{"formula": "KFeRhCl6", "sg": "P312", "xc": "r²SCAN+U+rVV10", "m_e* [m_e]": 6.90}
{"formula": "rubidium manganate", "sg": "Pnma", "xc": "r²SCAN+U", "m_e* [m_e]": 5.10}
{"formula": "TiGeO₄", "sg": "P2₁", "case": "2 + 2 superlattice", "xc": "HSE06 hybrid DFT", "remark": "doubtful", "m_e* [m_e]": 1.93}
{"formula": "C₇H₁₀NO₅P", "sg": "P1̄", "case": "at 2 GPa", "xc": "optB88-vdW", "remark": "doubtful", "m_e* [m_e]": 2.48}
{"formula": "C₁₆H₁₂Cl₂O₃", "sg": "Cc", "xc": "r²SCAN+rVV10", "m_e* [m_e]": 11.00}
{"formula": "AuO", "sg": "P2₁/c", "xc": "r²SCAN+rVV10", "m_e* [m_e]": 2.80}
{"formula": "Ba₃MgH₈", "sg": "P6₃mc", "xc": "r2SCAN meta-GGA", "m_e* [m_e]": 0.66}
{"formula": "K₂USb₂Se₆", "sg": "C2/m", "xc": "r²SCAN+rVV10", "m_e* [m_e]": 24.00}
{"formula": "CuZnP2O7", "sg": "P-1", "xc": "r2SCAN meta-GGA", "m_e* [m_e]": 27.00}
{"formula": "Zr3TiO8", "sg": "P-43m", "case": "+2.4% biaxial strain in the (001) plane", "xc": "MN15-L", "m_e* [m_e]": 1.76}
{"formula": "Mg(O₂)F₂", "sg": "C2/m", "xc": "r²SCAN+rVV10", "m_e* [m_e]": 4.90}
{"formula": "C₂H₁₈MnN₂O₁₂S₂", "sg": "P1̄", "xc": "r²SCAN+U+rVV10", "m_e* [m_e]": 0.81}
{"formula": "Zr₃PS₃", "sg": "I4₁32", "xc": "r2SCAN meta-GGA", "m_e* [m_e]": 0.63}
{"formula": "Sr₂GeS₈O₂₈", "sg": "P2₁/c", "xc": "r2SCAN meta-GGA", "m_e* [m_e]": 8.20}
{"formula": "CaAg₂SnSe₄", "sg": "I4̄2m", "case": "on the lattice of CaAg2SnS4", "xc": "DFT (PBEsol)", "m_e* [m_e]": 0.14}
{"formula": "Tl₂CdCoF₆", "sg": "P2/m", "xc": "r²SCAN+U", "m_e* [m_e]": 0.59}
{"formula": "tungsten trioxide", "sg": "Pbcn", "case": "at 4 GPa", "xc": "r2SCAN meta-GGA", "remark": "doubtful: the result may have an error that comes from the set-up or the analysis", "m_e* [m_e]": 0.45, "experimental value": "WO3 (P21/c) at ambient pressure: electron mass 0.9 m_e (298 K, approximate value)"}
{"formula": "FeSb3(PO4)6", "sg": "R3", "xc": "r²SCAN+U", "m_e* [m_e]": 18.00}
{"formula": "SrCaSnPbTe4", "sg": "P2/m", "case": "+1% uniaxial strain along [010]", "xc": "DFT (PBEsol)", "m_e* [m_e]": 0.18}
{"formula": "CuMnVO₄", "sg": "Cmcm", "xc": "r²SCAN+U", "m_e* [m_e]": 8.80}
{"formula": "Sb₂CNH₃F₁₄", "sg": "P2₁/m", "xc": "r²SCAN+rVV10", "m_e* [m_e]": 1.10}
{"formula": "LaScAl₂O₆", "sg": "Imm2", "xc": "r2SCAN meta-GGA", "m_e* [m_e]": 1.63}
{"formula": "Cs₂InTiBr₆", "sg": "C2/m", "xc": "r²SCAN+U+rVV10", "m_e* [m_e]": 6.40}
{"formula": "CdTlPSe", "sg": "R3m", "xc": "mBJ", "m_e* [m_e]": 0.04}